DFT results

Q: What does rev-vdW-DF2 give for orthorhombic Lu3Ru2In in Cmcm?
A: The D_calc is 11.61 g/cm³, the signed distance to the hull of all other phases (positive above) is 91 meV/atom and the electronic DOS g(EF) is 0.57 per eV per atom.

Q: What does r2SCAN+U give for Sr6PbFe4O10Cl6 in P-4m2?
A: The D_calc is 4.48 g/cm³ and the signed distance to the hull of all other phases (positive above) is 39 meV/atom.